trigonal PbSnCO (#156) by DFT (LDA) -> conventional cell volume (Z = 1) 74.89 Å³
Cs2KMg2F7 (I4/mmm) by DFT-r2SCAN -> cell volume V 382.6 Å³, number of atoms in the cell 24
rhombohedral magnesium ferrite (#160) by DFT-r2SCAN -> unit cell volume (hexagonal axes) 443.9 Å³, number of formula units Z 6, volume per atom 10.57 Å³
Ca2BiNbO6 (I4/m) by SevenNet-l3i5 (machine-learned potential) -> cell volume V (20 atoms) 289.8 Å³
Hf4AlGeC2 (P-6m2) by PET-OMat-S (machine-learned potential) -> cell volume V 130.9 Å³, number of atoms in the cell 8, volume per atom 16.36 Å³
rhombohedral Ni$_{3}$S$_{8}$ (#148) by DFT-PBE -> cell volume (hexagonal axes) 531.3 Å³, number of formula units Z 3
orthorhombic TaRuSi (#62) by DFT-r2SCAN -> unit cell volume 175.1 Å³, number of formula units Z 4
KAcS2 (P63/mmc) by r2SCAN+rVV10 -> unit cell volume 247.2 Å³, number of atoms in the cell 8, volume per atom 30.90 Å³
monoclinic tin monophosphide (#8) by vdW-DF3-opt1 -> volume of the conventional unit cell (8 atoms) 207.1 Å³
AgAsS (Pnma) by DFT-PBEsol -> conventional cell volume 272.7 Å³, number of atoms in the cell 12
tetragonal In$_{4}$AlAs$_{4}$Sb (#82) by PBE+D3(BJ) -> unit cell volume (20 atoms) 566.8 Å³
tetragonal La$_{3}$Th$_{4}$Ga$_{3}$ (#100) by DFT-r2SCAN -> volume of the unit cell (Z = 8) 2349 Å³, volume per atom 29.36 Å³
orthorhombic Mg$_{5}$Rh$_{2}$Pt (#55) by DFT-r2SCAN -> cell volume V (16 atoms) 259.2 Å³
rhombohedral Na$_{3}$TeO$_{3}$F$_{3}$ (#146) by r2SCAN+D4 -> cell volume V (hexagonal axes) 394.7 Å³, number of formula units Z 3
cubic Hf3N4 (I-43d) by rVV10 -> conventional cell volume (28 atoms) 312.2 Å³
Cd2SSe (R-3m) by DFT-PBEsol -> conventional cell volume (hexagonal axes) 253.0 Å³, number of formula units Z 3
monoclinic CuZn$_{2}$O$_{3}$ (#5) by SevenNet-l3i5 (machine-learned potential) -> volume of the conventional unit cell 292.7 Å³, number of atoms in the cell 24, volume per atom 12.20 Å³
orthorhombic MnIn$_{2}$F$_{6}$ (#74) by HSE06+D3 -> conventional cell volume (36 atoms) 652.3 Å³
B3 aluminium antimonide by optB88-vdW -> volume of the conventional unit cell (8 atoms) 241.6 Å³, volume per atom 30.20 Å³
orthorhombic Sr$_{2}$AlSi$_{3}$ (#44) by DFT-r2SCAN -> unit-cell volume 281.4 Å³, number of atoms in the cell 12
Nb2PdSe5 (C2/m) by DFT-r2SCAN -> cell volume 697.3 Å³, number of formula units Z 4
rhombohedral GaScO$_{3}$ (#160) by DFT-PBE -> unit cell volume (hexagonal axes) 178.9 Å³, number of atoms in the cell 15
cubic CrRh$_{3}$ (#221) by MACE-MPA-0 (machine-learned potential) -> unit cell volume (Z = 1) 55.33 Å³
monoclinic Cd$_{6}$S$_{5}$Te (#5) by PET-MAD-S 1.6 (machine-learned potential) -> volume of the unit cell 643.1 Å³, number of formula units Z 2